According to DFT (PBEsol), ordered Cd0.75Hg0.25Se [Cmmm, No. 65] has a volume of the conventional unit cell of 365.5 Å³ and a number of atoms in the cell of 16.
At the DFT (r2SCAN) level, SrCa2SbO6 [R-3] shows a unit cell volume (hexagonal axes, 30 atoms) of 442.2 Å³.
At the PET-OMAD-S (machine-learned potential) level, CaAl2Si2-type BaMg2As2 [P-3m1] shows a conventional cell volume (Z = 1) of 132.5 Å³.
According to SevenNet-0+D3(BJ) (machine-learned potential), MgCdGa4O8 [F-43m] has a volume of the conventional unit cell (56 atoms) of 626.5 Å³.
According to rev-vdW-DF2, Al5InSb6 [P3m1, No. 156] has a unit cell volume of 375.0 Å³ and a number of atoms in the cell of 12.
At the r2SCAN+rVV10 level, Y3InSe6 [Cmc21] shows a unit cell volume (Z = 4) of 1064 Å³ and a volume per atom of 26.59 Å³.
According to DFT (PBEsol), Al2Pb [P-3m1] has a cell volume (Z = 1) of 65.77 Å³.
According to hybrid DFT (HSE06), dicobalt nitride [Pnnm, No. 58] has a cell volume V of 52.14 Å³, a number of formula units Z of 2 and a volume per atom of 8.690 Å³.